With r2SCAN+rVV10, we obtain for cubic Bi₄Pt₃La₃ (#220) a cohesive energy Ec of 5.15 eV/atom, a D(EF) of 0.76 per eV per atom, a γ_bare of 18.0 mJ/(mol K²), a mass density of 11.6 g/cc and a formation energy per atom including spin-orbit coupling of -0.996 eV/atom.
With PBEsol+DMFT, we obtain for hexagonal AlPtV (#194) a γ of 26.202 mJ/(mol K²).
With DFT-PBEsol, we obtain for tetragonal Cu₂MoMg (#123) a lowest zone-center optical phonon frequency (negative if imaginary) of 140.7 cm-1, an average linear thermal expansion coefficient at room temperature of 14.38 ppm/°C, an overall Grueneisen parameter (T = 300 K) of 2.038, an isobaric heat capacity Cp at room temperature of 96.64 J/(mol K) and an entropy (298.15 K) of 127.44 J/(mol K).
With DFT-r2SCAN, we obtain for orthorhombic Rh₂Sc₃Si₃ (#63) a ΔE_hull of 17 meV atom⁻¹, a cohesive energy Ec of 5.71 eV/atom, a D(EF) of 0.45 per eV per atom, a γ_bare of 8.40 mJ/(mol K²) and a mass density of 5.29 g/cc.
With r2SCAN+U, we obtain for rhombohedral FeMg₂SbO₆ (#146) an isochoric molar heat capacity at 50 K of 12 J/(mol K), an isochoric molar heat capacity at 100 K of 55 J/(mol K), an isochoric molar heat capacity at 200 K of 138 J/(mol K), an isochoric molar heat capacity at 298 K of 184 J/(mol K), an isochoric molar heat capacity at 600 K of 229 J/(mol K) and an isochoric molar heat capacity at 1000 K of 242 J/(mol K).
With r2SCAN+U, quasi-harmonic to first order, at constant pressure, with the electrons' part, if any, we obtain for monoclinic TaTiO₄ (#14) a CP (r²SCAN+U, T = 300 K) of 114.0 J/(mol K).
Calculations on tetragonal CaMnSe₂O₈ (#119) with r2SCAN+U yield an isochoric molar heat capacity at 50 K of 47 J/(mol K), an isochoric molar heat capacity at 100 K of 110 J/(mol K), an isochoric molar heat capacity at 200 K of 184 J/(mol K), an isochoric molar heat capacity at 298 K of 222 J/(mol K), an isochoric molar heat capacity at 600 K of 271 J/(mol K) and an isochoric molar heat capacity at 1000 K of 288 J/(mol K).
Calculations on orthorhombic Co₂YGeAs (#42) with PBEsol+DMFT yield a γ of 29.060 mJ/(mol K²).